Computed values

According to r²SCAN shifted to the HSE06 gap, Fr3AmF8 (space group I4/mmm, no. 139) has a refractive index at long wavelengths of 1.64, an electronic permittivity of 2.70, a refractive index at 589 nm of 1.69, a birefringence at long wavelengths of 0.008, a birefringence at 589 nm of 0.019 and an onset of direct absorption at 1 per μm of 2.96 eV.

According to r²SCAN+U shifted to the HSE06 gap, Mg5MnO6 (space group C2/m) has a refractive index at long wavelengths of 1.76, an electronic permittivity of 3.08, a refractive index at 589 nm of 1.78, a birefringence at long wavelengths of 0.001, a birefringence at 589 nm of 0.001 and a Abbe number of 54.

According to r²SCAN shifted to the HSE06 gap, CaIr2P2 (space group P3221) has a refractive index at long wavelengths of 5.05, an electronic permittivity of 25.5, a refractive index at 589 nm of 4.00, a birefringence at long wavelengths of 0.467, a birefringence at 589 nm of 0.539 and an onset of direct absorption at 1 per μm of 0.72 eV.

At the r²SCAN shifted to the HSE06 gap level, K2Sr(SO4)2 (space group R-3m, no. 166) shows a refractive index at long wavelengths of 1.60, an electronic permittivity of 2.57, a refractive index at 589 nm of 1.61, a birefringence at long wavelengths of 0.001, a birefringence at 589 nm of 0.001 and a Abbe number of 86. Experiment gives it a refractive index of 1.569 (kalistrontite, at 589 nm).

At the r²SCAN+rVV10 shifted to the HSE06 gap level, Rb3PrNd2S6 (space group C2/m, no. 12) shows a refractive index at long wavelengths of 2.16, an electronic permittivity of 4.66, a refractive index at 589 nm of 2.27, a birefringence at long wavelengths of 0.106, a birefringence at 589 nm of 0.135 and a Abbe number of 14.

According to r²SCAN+rVV10 shifted to the HSE06 gap, C6H6ClN (space group P21/c) has a refractive index at long wavelengths of 1.74, an electronic permittivity of 3.04, a refractive index at 589 nm of 1.78, a birefringence at long wavelengths of 0.131, a birefringence at 589 nm of 0.147 and a Abbe number of 31.

According to r²SCAN shifted to the HSE06 gap + spin-orbit coupling, Cs2YScTe4 (space group P2/m, no. 10) has a refractive index at long wavelengths of 2.55, an electronic permittivity of 6.52, a refractive index at 589 nm of 3.08, a birefringence at long wavelengths of 0.149, a birefringence at 589 nm of 0.477 and an onset of direct absorption at 1 per μm of 2.09 eV.

At the r²SCAN shifted to the HSE06 gap level, BeAm2Si2O7 (space group P-421m) shows a refractive index at long wavelengths of 2.01, an electronic permittivity of 4.03, a refractive index at 589 nm of 2.17, a birefringence at long wavelengths of 0.081, a birefringence at 589 nm of 0.180 and an onset of direct absorption at 1 per μm of 1.84 eV.

At the r²SCAN+U shifted to the HSE06 gap level, Fr2NaCeBr6 (space group Fm-3m, no. 225) shows a refractive index at long wavelengths of 1.65, an electronic permittivity of 2.71, a refractive index at 589 nm of 1.66, a Abbe number of 52, an onset of direct absorption at 1 per μm of 6.13 eV and a calculated onset above band gap of 1.32 eV.

According to r²SCAN shifted to the HSE06 gap, Cd3(AsO4)2 (space group P21/c) has a refractive index at long wavelengths of 1.82, an electronic permittivity of 3.30, a refractive index at 589 nm of 1.85, a birefringence at long wavelengths of 0.025, a birefringence at 589 nm of 0.027 and a Abbe number of 35.

According to r²SCAN+rVV10 shifted to the HSE06 gap, C8H8CdN6S2 (space group P21/c) has a refractive index at long wavelengths of 1.81, an electronic permittivity of 3.29, a refractive index at 589 nm of 1.86, a birefringence at long wavelengths of 0.290, a birefringence at 589 nm of 0.319 and a Abbe number of 29.

At the r²SCAN shifted to the HSE06 gap level, MgPaF6 (space group I4/m) shows a refractive index at long wavelengths of 1.40, an electronic permittivity of 1.96, a refractive index at 589 nm of 1.41, a birefringence at long wavelengths of 0.000, a birefringence at 589 nm of 0.000 and a Abbe number of 78.

According to r²SCAN shifted to the HSE06 gap, KHg(HF2)F4 (space group P-1) has a refractive index at long wavelengths of 1.65, an electronic permittivity of 2.73, a refractive index at 589 nm of 1.71, a birefringence at long wavelengths of 0.375, a birefringence at 589 nm of 0.444 and an onset of direct absorption at 1 per μm of 3.13 eV.

According to r²SCAN shifted to the HSE06 gap, K2Cu3PdF12 (space group C2, no. 5) has a refractive index at long wavelengths of 1.70, an electronic permittivity of 2.89, a refractive index at 589 nm of 1.81, a birefringence at long wavelengths of 0.160, a birefringence at 589 nm of 0.277 and a Abbe number of 6.2.

According to r²SCAN+rVV10 shifted to the HSE06 gap, ordered BaSe0.75S0.25 (space group R-3m, no. 166) has a refractive index at long wavelengths of 2.17, an electronic permittivity of 4.69, a refractive index at 589 nm of 2.29, a birefringence at long wavelengths of 0.001, a birefringence at 589 nm of 0.001 and a Abbe number of 11.

At the r²SCAN+rVV10 shifted to the HSE06 gap level, Li2BiNpTe4 (space group P2/m, no. 10) shows a refractive index at long wavelengths of 3.24, an electronic permittivity of 10.5, a refractive index at 589 nm of 3.99, a birefringence at long wavelengths of 0.105, a birefringence at 589 nm of 0.239 and an onset of direct absorption at 1 per μm of 1.86 eV.

At the r²SCAN shifted to the HSE06 gap level, Ba2Ag2NiO2Se2 (space group I4/mmm) shows a refractive index at long wavelengths of 2.55, an electronic permittivity of 6.48, a refractive index at 589 nm of 2.90, a birefringence at long wavelengths of 0.298, a birefringence at 589 nm of 0.932 and an onset of direct absorption at 1 per μm of 1.54 eV.

At the r²SCAN+rVV10 shifted to the HSE06 gap level, C5H4Br2CuN (space group P2_1/c, no. 14) shows a refractive index at long wavelengths of 1.91, an electronic permittivity of 3.66, a refractive index at 589 nm of 1.98, a birefringence at long wavelengths of 0.267, a birefringence at 589 nm of 0.311 and a Abbe number of 15.

At the r²SCAN shifted to the HSE06 gap level, RbBaPaO4 (space group I4mm) shows a refractive index at long wavelengths of 1.85, an electronic permittivity of 3.43, a refractive index at 589 nm of 1.88, a birefringence at long wavelengths of 0.072, a birefringence at 589 nm of 0.075 and a Abbe number of 43.

At the r²SCAN shifted to the HSE06 gap level, CoSbSe (space group P2_13, no. 198) shows a refractive index at long wavelengths of 4.36, an electronic permittivity of 19.0, a refractive index at 589 nm of 5.87, an onset of direct absorption at 1 per μm of 1.36 eV, a calculated onset above band gap of 0.13 eV and an onset of direct absorption at 10 per μm of 1.73 eV.

At the r²SCAN shifted to the HSE06 gap level, Cs2RbKV2O7 (space group C2/m, no. 12) shows a refractive index at long wavelengths of 1.78, an electronic permittivity of 3.15, a refractive index at 589 nm of 1.81, a birefringence at long wavelengths of 0.096, a birefringence at 589 nm of 0.102 and a Abbe number of 31.

At the r²SCAN shifted to the HSE06 gap level, K2LaNb6Cl18 (space group R-3, no. 148) shows a refractive index at long wavelengths of 2.45, an electronic permittivity of 6.01, a birefringence at long wavelengths of 0.086, a birefringence at 589 nm of 2.948 and an onset of direct absorption at 1 per μm of 0.94 eV.

At the r²SCAN shifted to the HSE06 gap level, NdP3O9·3H2O (space group P-6) shows a refractive index at long wavelengths of 1.58, an electronic permittivity of 2.49, a refractive index at 589 nm of 1.59, a birefringence at long wavelengths of 0.051, a birefringence at 589 nm of 0.053 and a Abbe number of 80.

At the r²SCAN+rVV10 shifted to the HSE06 gap level, Na2PtBr6 (space group R-3, no. 148) shows a refractive index at long wavelengths of 2.16, an electronic permittivity of 4.67, a refractive index at 589 nm of 2.35, a birefringence at long wavelengths of 0.031, a birefringence at 589 nm of 0.052 and a Abbe number of 6.3.

According to r²SCAN+rVV10 shifted to the HSE06 gap, C10H7BF2 (space group P2_1/c, no. 14) has a refractive index at long wavelengths of 1.85, an electronic permittivity of 3.43, a refractive index at 589 nm of 1.94, a birefringence at long wavelengths of 0.505, a birefringence at 589 nm of 0.604 and a Abbe number of 12.

According to r²SCAN+rVV10 shifted to the HSE06 gap, Na2Sr2USe6 (space group C2/m) has a refractive index at long wavelengths of 2.37, an electronic permittivity of 5.60, a refractive index at 589 nm of 2.73, a birefringence at long wavelengths of 0.087, a birefringence at 589 nm of 0.161 and an onset of direct absorption at 1 per μm of 2.31 eV.

According to r²SCAN+rVV10 shifted to the HSE06 gap, AgCd2GaTe4 (space group I-42m, no. 121) has a refractive index at long wavelengths of 2.83, an electronic permittivity of 8.03, a refractive index at 589 nm of 3.26, a birefringence at long wavelengths of 0.015, a birefringence at 589 nm of 0.061 and an onset of direct absorption at 1 per μm of 1.50 eV.

According to r²SCAN shifted to the HSE06 gap, BaYMgNbO6 (space group P1) has a refractive index at long wavelengths of 2.05, an electronic permittivity of 4.22, a refractive index at 589 nm of 2.10, a birefringence at long wavelengths of 0.026, a birefringence at 589 nm of 0.029 and a Abbe number of 33.

At the r²SCAN+rVV10 shifted to the HSE06 gap level, C18H14ClNO3 (space group P21) shows a refractive index at long wavelengths of 1.77, an electronic permittivity of 3.13, a refractive index at 589 nm of 1.81, a birefringence at long wavelengths of 0.121, a birefringence at 589 nm of 0.130 and a Abbe number of 24.

According to r²SCAN+rVV10 shifted to the HSE06 gap, PCl5 (space group C2/m, no. 12) has a refractive index at long wavelengths of 1.90, an electronic permittivity of 3.61, a refractive index at 589 nm of 1.97, a birefringence at long wavelengths of 0.098, a birefringence at 589 nm of 0.137 and a Abbe number of 15. As measured, PCl5 (tetragonal, P4/n) has a refractive index of 1.708 (single crystal, at 589 nm, along c).

According to r²SCAN shifted to the HSE06 gap + spin-orbit coupling, Na3Th2NpN6 (space group C2/m, no. 12) has a refractive index at long wavelengths of 2.51, an electronic permittivity of 6.29, a refractive index at 589 nm of 2.88, a birefringence at long wavelengths of 0.467, a birefringence at 589 nm of 0.654 and an onset of direct absorption at 1 per μm of 2.07 eV.

At the r²SCAN+rVV10 shifted to the HSE06 gap level, C6H6N2O2 (space group P2_1/c, no. 14) shows a refractive index at long wavelengths of 2.02, an electronic permittivity of 4.08, a refractive index at 589 nm of 2.31, a birefringence at long wavelengths of 0.876, a birefringence at 589 nm of 1.377 and an onset of direct absorption at 1 per μm of 2.65 eV.